Calculated properties

compound & symmetry & theory & V/N [Å3/atom] \\
\hline
Li4 Pd3 & I4/mmm, #139 & vdW-DF-cx & 13.3 \\
Al1 As2 In5 Sb4 & P3m1, #156 & r2SCAN50 & 30.6 \\
Hf2Zr10AlGaSb4 & Imm2 & r2SCAN+D3(BJ)-ATM & 21.8 \\
Ag1 Cr1 Te4 & P2/m, #10 & r2SCAN+rVV10 & 27.6 \\